Task: estimate the rev-vdW-DF2 result for WHf4Se5Te5 [P3m1].
Answer: volume of the unit cell 395.2 Å³ and number of formula units Z 1

Task: estimate the r2SCAN result for CoHfSi [P4/nmm].
Answer: volume of the unit cell (Z = 2) 86.76 Å³ and volume per atom 14.46 Å³

Task: estimate the AM05 result for Pd2Si [P63/mmc].
Answer: volume of the unit cell 82.50 Å³ and number of formula units Z 2

Q: What does PBE give for AlGa3O6 [Cm]?
A: The volume of the unit cell is 213.7 Å³ and the number of formula units Z is 2.

Task: estimate the r2SCAN result for TaBiSr2O6 [R3].
Answer: volume of the unit cell (hexagonal axes) 452.1 Å³ and number of formula units Z 3

Q: What does rVV10 give for CH3SnNO [Pnma]?
A: The volume of the unit cell (28 atoms) is 379.5 Å³ and the volume per atom is 13.55 Å³.

Q: What does r2SCAN+rVV10 give for Ga2InOs [Pmn21]?
A: The volume of the unit cell (Z = 4) is 308.2 Å³.

Q: What does r2SCAN give for CuS [Cm]?
A: The volume of the unit cell is 201.2 Å³, the number of atoms in the cell is 12 and the volume per atom is 16.77 Å³.

Q: What does rVV10 give for H3OI [R3m] (remark: doubtful: it relaxed to a cell whose proportions differ from the given one's by over 8%)?
A: The volume of the unit cell (hexagonal axes) is 241.5 Å³ and the number of atoms in the cell is 15.

Task: estimate the PBE result for willemite-II Si3N4 [I-43d].
Answer: volume of the unit cell 273.1 Å³, number of formula units Z 4 and volume per atom 9.755 Å³

Task: estimate the r2SCAN result for Li8Ti4O11 [P1].
Answer: volume of the unit cell 212.3 Å³, number of formula units Z 1 and volume per atom 9.230 Å³

Q: What does r2SCAN+rVV10 give for GaLa3Se2 [Immm]?
A: The volume of the unit cell is 350.0 Å³ and the number of atoms in the cell is 12.

Q: What does r2SCAN+rVV10 give for Sc2Sr3O6 [I4/mmm]?
A: The volume of the unit cell (22 atoms) is 327.0 Å³.

Q: What does r2SCAN give for Zr2Nd2O7 [Fd-3m]?
A: The volume of the unit cell (Z = 8) is 1228 Å³ and the volume per atom is 13.96 Å³.

Task: estimate the r2SCAN+U result for NpSrBr6 [R-3].
Answer: volume of the unit cell (hexagonal axes) 877.9 Å³ and number of formula units Z 3

Q: What does PBE give for In2SbBi [P21/m]?
A: The volume of the unit cell (8 atoms) is 248.9 Å³.